Calculated properties

AcCo2Ni3 (Pmma) was studied in r2SCAN, where its formation energy per atom equals -0.01 eV atom⁻¹. LaScTe2 (R3m) was studied in r2SCAN+rVV10, where its ρλ figure of merit along the worst transport axis equals 50.7 ×10⁻¹⁶ Ω m². Within r2SCAN, Cs2KRhCl6 (Fm-3m) is found to have a lowest q = 0 optical phonon frequency ν_opt (minus sign if imaginary) of 32.64 1/cm. Within r2SCAN with HSE06 band edges, Co on Al's site in La4Al2O9 (P21/c) (site 4e at 0.15 0.19 0.62) is found to have an ε(−/2−) − E_v of 4.83 eV, an E_c − ε(−/2−) of 0.88 eV and an ε(2−/3−) − E_v of 5.57 eV. Ba2O16Ti7 (R-3) was studied in r2SCAN, where its electron effective mass in the ab plane equals 9.6 m₀ and its conduction-band effective mass along c equals 4.7 m₀. Within r2SCAN, AgLa3Se7Si (P6_3) (temperature: 600 K) is found to have an a-axis phonon thermal conductivity κ_ph of 0.71 W m-1 K-1, a lattice thermal conductivity along [010] of 0.71 W m-1 K-1 and a κ_L along c of 1.0 W m-1 K-1. Within r2SCAN+rVV10, amorphous Ga0.29Sn0.28In0.22Zn0.21O1.53 (remark: a learned potential made the glass) is found to have a ρ of 6.141 g/cm³, a Young's modulus of elasticity of 114.649 GPa, an average cation coordination of 5.094, an average nearest-neighbor bond length of 2.029 Å and a formation energy relative to the pure elements of -1.802 eV atom⁻¹. Ge5SiSn2 (I-4) was studied in HSEsol, where its V/N equals 24.5 Å^3/atom.